Simulation summary

Q: What does r2SCAN+rVV10 give for monolayer phosphorene on ZrC(100)?
A: The rigid work of separation is 0.727 J/m2, the interfacial separation d_int is 2.97 Å, the work function Φ of the contact is 4.091 eV and the vacuum level (VL) shift due to the added sheet is 0.432 eV.

Q: What does r2SCAN give for bismuth arsenate (BiAsO₄) in I4₁/a?
A: The wavenumber of the most intense infrared band is 743 cm⁻¹, the IIR of the strongest band is 2320 km/mol, the total infrared intensity is 5907 km/mol and the highest LO frequency of the IR-active modes is 861 cm⁻¹.

Task: estimate the vdW-DF3-opt1 result for K2NiF4-type dicalcium silicate in I4/mmm (shear strain of +4.5% between the [001] and [100] directions).
Answer: lowest ω_opt(Γ) (< 0 if imaginary) 196.1 cm⁻¹

Q: What does HSE06+SOC give for the interface of Al₀.₄₃₇₅Ga₀.₅₆₂₅As₀.₈₁₂₅P₀.₁₈₇₅ with GaAs, strained to GaAs (110)?
A: The conduction band offset of the second layer with respect to the first layer is -0.320 eV, the valence band offset of the first layer with respect to the second layer is -0.324 eV, the computed Eg(first layer) is 1.948 eV and the computed Eg(second layer) is 1.304 eV.

Task: estimate the r2SCAN result for LaPd₉Sn₂ in P4/mmm.
Answer: mean La Bader volume 17.9 Å³, mean Pd Bader volume 17.0 Å³ and mean Sn Bader volume 15.7 Å³

Q: What does HSE06 give for a two-dimensional crystal of AsHf₂SiTe₂ (remark: doubtful)?
A: The average DOS within approximately ±0.4 eV of the Fermi level is 0.206 states/eV per atom.

Q: What does r2SCAN give for BaAu2O2 in I41/amd?
A: The energy separation between the two highest valence bands is 0.00 eV.

Task: estimate the r2SCAN result for K2NiF4-type Ca2GeO4 in I4/mmm.
Answer: dimensionless Fröhlich coupling strength for electrons 2.13, conduction-band polaron binding energy 151 meV, electron polaron mass 0.68 m0, hole Fröhlich parameter αh 4.10, binding energy of the hole polaron 297 meV and mean longitudinal optical phonon energy 69 meV

Q: What does r2SCAN+rVV10 give for S₅SnY₅ in C2/m?
A: The free-carrier plasma frequency is 2.77 eV, the rms Fermi velocity ⟨v_F²⟩^(1/2) is 6.09 ×10⁵ m/s, the figure of merit ρ0λ is 39.7 ×10⁻¹⁶ Ω m², the minimum plasma frequency is 2.50 eV, the ωp,max is 3.17 eV and the ρ × λ (best axis) is 31.3 ×10⁻¹⁶ Ω m².

Task: estimate the r2SCAN result for AuGaSi in C2/m.
Answer: wavelength of the reflectance dip 420 nm and reflectance at the local minimum of the reflection spectrum 55 %

Task: estimate the r2SCAN+SOC result for CrNiGe in P-62m.
Answer: orbital magnetic moment of nickel with spins along c 0.010 Bohr magnetons

Task: estimate the r2SCAN result for a (1 1 0) slab of ScTe₈Zr₄ in C2/m.
Answer: work function φ 4.5 eV

Task: estimate the r2SCAN+D4 result for Ga₂S₅ in C2/m.
Answer: atomic volume 21 Å3/atom

Task: estimate the r2SCAN+U result for beta-iron(II) molybdate.
Answer: mean Fe Bader volume 9.6 Å³, mean Mo Bader volume 10.9 Å³ and mean O Bader volume 15.4 Å³

Task: estimate the r2SCAN shifted to the HSE06 gap result for Ag3PbF7 in Cm.
Answer: computed onset energy in excess of the band gap Eg 0.16 eV, direct absorption edge (α = 10 μm⁻¹) 3.00 eV, α at 589 nm (direct transitions only) 2.3 per μm and η_max of an ideal 0.5 μm thick solar cell (direct transitions only) 23.1 %

Q: What does r2SCAN give for germanium monoxide (GeO) in P2₁2₁2₁ (at T = 300 K)?
A: The median free path of the heat carriers is 18 nm, the median group velocity of heat-carrying phonons is 1.9 km s⁻¹ and the median phonon scattering time for heat-carrying modes is 9.4 ps.

Task: estimate the r2SCAN with HSE06 band edges result for PRuSe in P2₁/c.
Answer: p-type limit of EF − EV 0.39 eV and n-type doping limit below the CBM 0.13 eV

Task: estimate the r2SCAN result for ruthenium-99 Mössbauer spectra of FeRu₅V₄ in P4/mmm.
Answer: mean IS (vs. metallic Ru) 0.03 mm/s

Q: What does HSE06 give for Cl₈MnPbSn₂ in P-1?
A: The maximum absolute local magnetic moment on Mn (atomic-sphere integration) is 4.50 Bohr magnetons.

Task: estimate the HSE06 result for C₃₄H₃₈N₄O₂ in P-1.
Answer: computed band gap 1.7 eV

Q: What does r2SCAN+rVV10 give for Ag₅Br₂Cl₄Li in Amm2?
A: The mean Li Bader volume is 3.5 Å³, the mean Ag Bader volume is 20.6 Å³, the mean Br Bader volume is 29.5 Å³ and the mean Cl Bader volume is 28.5 Å³.

Q: What does HSE06+SOC give for electron carriers in Ag₂GeSSe₂ in Cmc2₁?
A: The Seebeck coefficient (1e+18 cm⁻³ doping, 300 K) is -256 μV/K, the Seebeck coefficient (1e+19 cm⁻³ doping, 300 K) is -97 μV/K and the Seebeck coefficient (1e+20 cm⁻³ doping, 300 K) is -26 μV/K.

Task: estimate the r2SCAN+rVV10 result for Cl₄InTl in I4₁/amd.
Answer: in-plane (ab) hole effective mass 1.5 m0 and c-axis hole mass mh,c 2.7 m0

Q: What does r2SCAN+rVV10 give for Sc10O6Se9 in C2/m?
A: The atomic volume is 18 Å3/atom.